DFT results

AgSO₃F (space group #12) was studied in HSE06, where its theoretical direct band gap equals 4.71 eV and its theoretical band gap with SOC equals 4.61 eV.
Within r²SCAN+rVV10, CsNO3 (space group Pmmn) is found to have a theoretical direct band gap of 3.70 eV.
Cu₃PTe₂S₂ (space group #31) was studied in HSE06, where its theoretical direct band gap equals 0.57 eV.
VCuFrF₆ (space group #74) was studied in r²SCAN+U, where its theoretical direct band gap equals 0.55 eV and its theoretical band gap with SOC equals 0.41 eV.
Within HSE06, Yb(OH)2Cl (space group P21/m) is found to have a theoretical direct band gap of 4.04 eV.
Within HSE06, MgCu₂SiTe₄ (space group #121) is found to have a theoretical direct band gap of 1.65 eV.
CaSb₂H₂F₁₄ (space group #14) was studied in HSE06, where its theoretical direct band gap equals 7.54 eV.
AlFr₃H₆ (space group #225) was studied in HSE06, where its theoretical direct band gap equals 3.70 eV, its theoretical band gap with SOC equals 2.92 eV and its theoretical smallest same-k valence-to-conduction gap with SOC equals 3.71 eV.
Within HSE06, Nb₂NiO₆ (space group #60) is found to have a theoretical direct band gap of 4.46 eV. Experiment gives Nb2NiO6 (Pbcn) a band gap of 2.2 eV (columbite-type orthorhombic).
Within HSE06, Y2HfO5 (space group C2/c) is found to have a theoretical direct band gap of 6.36 eV, a theoretical band gap with SOC of 6.24 eV and a theoretical smallest same-k valence-to-conduction gap with SOC of 6.36 eV.
Within HSE06, ZnPbCs₂Cl₆ (space group #225) is found to have a theoretical direct band gap of 4.38 eV, a theoretical band gap with SOC of 3.27 eV and a theoretical smallest same-k valence-to-conduction gap with SOC of 4.08 eV.
Li2Cd3GeTe3Se2S (space group Cm) was studied in r²SCAN+rVV10, where its theoretical direct band gap equals 1.25 eV.
Within HSE06, BaFeF6 (space group I4/mmm) is found to have a theoretical direct band gap of 1.99 eV.
Rb2HgPdI6 (space group I4/mmm) was studied in r²SCAN+rVV10, where its theoretical direct band gap equals 0.97 eV and its theoretical band gap with SOC equals 0.78 eV.
BaRh2O4 (space group Pmmn) was studied in r2SCAN, where its theoretical direct band gap equals 1.81 eV.
Within HSE06, AgCmS₂ (space group #14) is found to have a theoretical direct band gap of 2.25 eV and a theoretical band gap with SOC of 2.13 eV.